DFT results

Hf₄C₂Se in R3̄m | DFT-r2SCAN | reflectance (450 nm): 35 % | reflectance (550 nm): 42 % | reflectance (633 nm): 49 % | reflectance (650 nm): 50 %
YCo₂B₂C in I4/mmm | DFT-r2SCAN | reflectance (450 nm): 53 % | reflectance (550 nm): 58 % | reflectance (633 nm): 57 % | reflectance (650 nm): 56 %
BaCa₃Ni in Pmn2₁ | r2SCAN+rVV10 | reflectance (450 nm): 57 % | reflectance (550 nm): 61 % | reflectance (633 nm): 62 % | reflectance (650 nm): 61 %
CrFeAs in F4̄3m | DFT-r2SCAN | reflectance (450 nm): 49 % | reflectance (550 nm): 41 % | reflectance (633 nm): 48 % | reflectance (650 nm): 47 %